Computed values

| Compound | Symmetry | System | Theory | Remark | Result | experiment |
|---|---|---|---|---|---|---|
| Cs2Na2HgSb2 | R-3m | on the lattice of Cs2Na2HgAs2 | hybrid DFT (HSE06) | - | lowest zone-center optical phonon frequency (negative if imaginary) 25.65 cm^-1 | - |
| Y2FeO5 | Pnma | at 600 K | r2SCAN+U | - | upper cut-off frequency enclosing 50% of the integrated spectral thermal conductivity κ(ω) for 100 nm grains 75 cm^-1; upper cut-off frequency enclosing 90% of the integrated spectral thermal conductivity κ(ω) for 100 nm grains 261 cm^-1 | - |
| rhombohedral BaTiO3 | R3m | - | GLLB-SC | - | theoretical band gap 4.35 eV | BaTiO3 (tetragonal, P4mm): band gap = 3.2 eV (approximate) |
| ZrRh2Ir | P4/mmm | - | DFT (r2SCAN) | - | Zr 4d PDOS at E_F (states/eV/Zr atom) 0.51; Rh 4d PDOS at E_F (states/eV/Rh atom) 0.60; Ir 5d PDOS at E_F (states/eV/Ir atom) 0.70 | - |
| Pd3Tl2S2 | R-3m | Sn substituting for Tl (8-fold site), 1 in 8 | optB88-vdW | - | mean density of states in a window of roughly ±0.4 eV centred on E_F 0.533 states/eV per atom | - |
| RhPt4 | R-3m | - | DFT (r2SCAN) | - | formation energy per atom -0.01 eV/atom | - |
| SrZnCo(PO4)2 | P-1 | - | r2SCAN+U | - | average partial charge on strontium by Bader partitioning 1.71 e; average partial charge on zinc by Bader partitioning 1.41 e; average partial charge on cobalt by Bader partitioning 1.45 e; average partial charge on phosphorus by Bader partitioning 3.87 e; average partial charge on oxygen by Bader partitioning -1.54 e | - |
| NiRh2B | Pnma | - | DFT (r2SCAN) | - | V_zz at the B nucleus -0.25 ×10²¹ V/m²; η of the EFG at B 0.55; B quadrupolar coupling constant C_Q (absolute value) 0.247 MHz; highest B NQR frequency 0.130 MHz | - |
| Y2NiRuO6 | P2_1/c | - | r2SCAN+U | - | phonon contribution to the Helmholtz free energy (T = 50 K) 63 meV per atom; phonon contribution to the Helmholtz free energy (T = 100 K) 62 meV per atom; phonon contribution to the Helmholtz free energy (T = 200 K) 53 meV per atom; phonon contribution to the Helmholtz free energy (T = 298 K) 37 meV per atom; phonon contribution to the Helmholtz free energy (T = 600 K) -50 meV per atom; phonon contribution to the Helmholtz free energy (T = 1000 K) -221 meV per atom | - |
| Li2EuYF8 | I-4 | - | hybrid DFT (HSE06) | - | theoretical band gap 5.43 eV | - |
| Yb2NCl3 | P-1 | - | DFT (r2SCAN) | - | theoretical band gap 0.14 eV | - |
| Bi3InSe6 | R3m | - | HSE06+D3 | - | net spin moment 0.00 μB per atom | - |
| VMoGaC | P6_3mc | - | DFT (r2SCAN) | - | average interband ε₂ between 800 and 2500 nm 31 | - |
| KScO2 | R-3m | - | DFT (r2SCAN) | - | shear modulus G 69 GPa; Young's modulus 172 GPa | - |
| EuAl2Se4 | Cccm | - | r2SCAN+rVV10 shifted to the HSE06 gap | - | static refractive index n(0) 2.19; ε_inf 4.81; real refractive index (589 nm) 2.26; long-wavelength birefringence 0.064; Δn(589 nm) 0.069; constringence 22 | - |
| Fr2RbCoF6 | Immm | - | r2SCAN+U | - | convex hull distance ΔE_hull 0.0 meV per atom; theoretical density 5.88 g/cm3; ΔE_f with SOC -2.725 eV/atom | - |
| 2H-moly disulfide | P6_3/mmc | phosphorus substitutional on molybdenum (P_Mo) | hybrid DFT (HSE06) | further charges may be stable | ZPL energy for electron capture by the 0 charge state 1.01 eV; reorganization energy for electron capture by the q = 0 defect 0.01 eV; peak photon energy emitted if electron capture by the 0 charge state is radiative 1.00 eV; photoluminescence linewidth at room temperature for recombination of a conduction-band electron with the defect in charge state 0 0.06 eV | - |
| Nb6MoPd | Cmmm | - | DFT (r2SCAN) | - | maximum first-shell Nb–neighbour separation r_max 3.359 angstrom | - |
| monoclinic HfO2 | P21/c | W on Hf's site next to interstitial O | PBE0 | W_Hf–O_i(-2) is lower with its parts further apart | E(1−/2−) - E_VBM 4.80 eV | - |
| Ba2GaNbO6 | Fm-3m | native oxygen interstitial (O_i) | hybrid DFT (HSE06) | - | E(1+/0) - E_VBM 0.77 eV; E_CBM - E(1+/0) 4.04 eV; E(0/2−) - E_VBM 3.31 eV; E_CBM - E(0/2−) 1.50 eV | - |
| TiFeNiZn | F-43m | - | DFT (PBEsol) | - | atomic volume 11.9 A^3/atom | - |
| Ca2GaAlO5 | Ima2 | electrons as charge carriers | HSE06 with spin–orbit coupling | - | peak thermoelectric power factor per relaxation time at room temperature 2.7 ×10¹⁰ W/(m K² s); peak thermoelectric power factor per relaxation time at 600 K 7.5 ×10¹⁰ W/(m K² s); peak thermoelectric power factor per relaxation time at 900 K 13 ×10¹⁰ W/(m K² s) | - |
| Sb4(P2Se6)3 | P2_1/c | (100)-oriented surface, outermost layer Se (out of 3 Se), subsurface Sb, P, Se, 2 Se (out of 3 Se) and Se | r2SCAN+rVV10 | - | perpendicular relaxation of the outermost selenium atoms away from the slab's central plane 0.04 angstrom | - |
| In3GaP2As2 | P3m1 | - | DFT (PBEsol) | - | lowest zone-center optical phonon frequency (negative if imaginary) 39.38 cm^-1; average lattice thermal conductivity at room temperature 21.50 W/m-K; basal-plane (⊥ c) lattice thermal conductivity at room temperature 22.58 W/m-K; lattice contribution to the c-axis thermal conductivity at room temperature 19.34 W/m-K; lattice thermal conductivity (κ_xx + κ_yy + κ_zz)/3 at room temperature with one isotope per element 21.61 W/m-K | - |
| Fe3Cr2Sn(PO4)6 | P1 | - | r2SCAN+U | - | resistivity × MFP, worst axis 986 ×10⁻¹⁶ Ω m²; degree of spin polarization of the current -56 % | - |
| aluminium thiophosphate (AlPS4) | P-42c | - | r2SCAN+rVV10 | - | convex hull distance ΔE_hull 0.0 meV per atom; crystal binding energy relative to isolated atoms 3.95 eV/atom; theoretical density 2.14 g/cm3 | - |
| AuAs2 | Pa-3 | - | DFT (r2SCAN) | - | Im ε_inter at ħω = 0.5 eV 45; Im ε_inter at ħω = 0.75 eV 36; Im ε_inter at ħω = 1 eV 21; Im ε_inter at ħω = 1.25 eV 20; Im ε_inter at ħω = 1.5 eV 21; Im ε_inter at ħω = 2 eV 26 | - |
| film of rhombohedral SnSb2Te4(0001) on α-CaF2(110), coincidence cell 3 | - | - | r2SCAN+rVV10 | - | work of separation per unit area 0.264 J/m^2; d_min (film–substrate) 3.29 angstrom; dipole potential step across the interface 0.108 eV | - |
| film of tetragonal SnO(001) on monoclinic As2Te3(001) | - | - | r2SCAN+rVV10 | - | work of separation per unit area 0.331 J/m^2; d_min (film–substrate) 3.22 angstrom; dipole potential step across the interface -0.276 eV | - |
| K3Y3PaS8 | R-3m | - | r2SCAN+rVV10 | - | ⟨V_Bader⟩(K) 21.4 Å³; ⟨V_Bader⟩(Y) 14.6 Å³; ⟨V_Bader⟩(Pa) 20.0 Å³; ⟨V_Bader⟩(S) 34.4 Å³ | - |
| InBS2 | R-3m | at 300 K | DFT (r2SCAN) | - | median speed of heat-carrying phonons along the highest-κ direction 1.3 km s⁻¹; median phonon scattering time for heat-carrying modes in the direction of best heat conduction 1.3 ps | - |
| Rh2Cu2Zn | R-3m | - | PET-OMat-S (machine-learned potential) | - | elastic stiffness c44 51.77 GPa; ν_VRH 0.309; aggregate compressional wave velocity V_P 5.060 km s⁻¹; polycrystalline transverse sound velocity 2.659 km s⁻¹; elastic-constant Debye temperature T_D 373.5 K | - |